Calculated properties

With r2SCAN, we obtain for Rh₂Ni₅V₂ (space group P1̄) a CIE L* of 87, a redness (a*) of 0.00, a CIELAB b* of 0.00 and a CIE 1976 a,b chroma of 1.